Simulation summary

* CoIrGaAl (F-43m): r2SCAN volume 12.8 Å³ per atom
* Cu3ZnNi4O12 (copper zinc nickel oxide) (Im-3, no. 204): r2SCAN+U theoretical whole band gap of the insulating spin 1.06 eV
* intermetallic La3Cu2In7 (R-3m, no. 166): r2SCAN mean Bader basin volume (La) 25.9 Å³, mean Bader basin volume (Cu) 17.4 Å³, mean Bader basin volume (In) 25.6 Å³
* MnSeS (C2/m, no. 12): HSE06 theoretical gap of one spin 1.35 eV
* Ba3MgSn2O9 (P-3m1): r2SCAN resistivity times mean free path along worst axis 84.0 ×10⁻¹⁶ Ω m², spin polarisation of current -100 %
* Sc2GaF9 (scandium gallium fluoride) (P-3m1, no. 164), uniaxial strain ∥ [0001]: -3.6%: HSE06+BSE binding energy of the lowest direct exciton 2.644 eV, energy of the lowest bright exciton 6.522 eV, refractive index at 589 nm with excitons 1.511
* Ni6WO9 (nickel tungsten oxide) (R-3, no. 148): r2SCAN+U overpotential of oxygen evolution 0.78 V, free energy of the step from OH to O 1.41 eV, free energy of adsorbed OH 0.56 eV, distance from 1.6 eV of the free energy of the step from OH to O 0.19 eV
* CaAg4O3 (R-3m): r2SCAN (remark: the magnetic order is undecided) net magnetic moment 0.05 μB per atom
* Ti2W2Co2CuPt (Fmmm, no. 69): LDA volume 13.1 Å³ per atom
* Ca4Hf4O11 (calcium hafnium oxide) (Pm, no. 6): r2SCAN mean Bader charge (Ca) 1.56 e, mean Bader charge (Hf) 2.38 e, mean Bader charge (O) -1.43 e
* Ba3P4 (barium phosphide) (Fdd2, no. 43): r2SCAN+rVV10 and r2SCAN elastic constant (C11) 65.7 GPa, elastic constant (C12) 27.3 GPa, elastic constant (C13) 22.2 GPa, elastic constant (C22) 55.7 GPa, elastic constant (C23) 29.9 GPa, elastic constant (C33) 80.7 GPa
* TiWSi2O8 (Imm2, no. 44), superlattice period 1 + 1: rSCAN (remark: doubtful: it includes the strain energy of another functional's geometry) formation energy -2.68 eV per atom